Calculated properties

compound  space group  theory  result
hexagonal La2O2S  P-3m1  LAK  volume of the conventional unit cell 102.2 Å³; number of formula units Z 1
Sr2NiCuGa2  Ibam  r²SCAN  volume of the conventional unit cell (Z = 4) 558.5 Å³
SrMg2Sb2  P-3m1  PBE  volume of the conventional unit cell (5 atoms) 154.1 Å³
V2Ba2Se5  P-1  r²SCAN  volume of the conventional unit cell (72 atoms) 2007 Å³